tetragonal MnRhIr2 (P4/mmm, no. 123) by r2SCAN → manganese electric field gradient (EFG) asymmetry parameter 0.94, absolute value of eQV_zz/h at the manganese nucleus 9.52 MHz, position of the highest-frequency peak in the manganese NQR spectrum 2.54 MHz, rhodium electric field gradient (EFG) asymmetry parameter 0.04